DFT results

| crystal | space group | theory | net magnetic moment μ [μ_B/atom] |
|---|---|---|---|
| Na2PdNpO6 | R-3 | r²SCAN | 0.00 |
| Ba(O<sub>2</sub>)F | #8 | r²SCAN | 0.25 |